{"formula": "KRb3Sr4Bi3As", "sg": "I4mm, No. 107", "xc": "optPBE-vdW", "E_mix (ref. KRb3Sr4Bi4 and KRb3Sr4As4, both I4mm) [meV per atom]": 8.400}